Formula & Symmetry & Theory & Hyperbolic window width ΔE [eV] & Chroma & L* & CIELAB red–green component & b* (yellowness/blueness) & Smallest principal value of ħω_p [eV] \\
\hline
η-Ti$_{3}$NiAl$_{2}$N & - & r²SCAN & 0.00 & 5 & 74 & 5 & 2 & 1.61 \\
cobalt lead silicide (CoPbSi) & F$\bar{4}$3m, #216 & r²SCAN & 0.00 & 12 & 80 & 2 & 12 & 5.27 \\
Th$_{4}$GeTeSe$_{2}$ & P4/mmm, #123 & r2SCAN+rVV10 & 0.00 & 10 & 63 & 10 & 0.0 & 4.20 \\